First-principles data

According to PET-OMat-S (machine-learned potential), TiVO3 (Pm-3m) (remark: not the ground state) has a cell volume V (5 atoms) of 55.25 Å³. At the DFT (r2SCAN) level, Hg3BeTe4 (I-42m) shows a unit cell volume (16 atoms) of 506.4 Å³ and a volume per atom of 31.65 Å³. At the DFT (r2SCAN) level, cubic Mg2Sn shows a cell volume V of 307.5 Å³, a number of formula units Z of 4 and a volume per atom of 25.63 Å³. At the DFT-PBEsol level, Th3NbInSn4 (Cmcm) shows a unit cell volume (36 atoms) of 927.0 Å³. At the HISS level, GeC (Ama2) shows a conventional cell volume (Z = 8) of 258.0 Å³. At the DFT (r2SCAN) level, LuAuSn (P63mc) shows a unit-cell volume of 136.3 Å³ and a number of formula units Z of 2. According to r2SCAN+rVV10, Lu2TeS2 (Immm) has a unit-cell volume (Z = 2) of 277.1 Å³ and a volume per atom of 27.71 Å³. According to MEAM (force field), Mo2Pd3 (I4/mmm) (remark: doubtful: it relaxed to a cell whose proportions differ from the given one's by over 8%) has a volume of the conventional unit cell of 149.7 Å³, a number of atoms in the cell of 10 and a volume per atom of 14.97 Å³.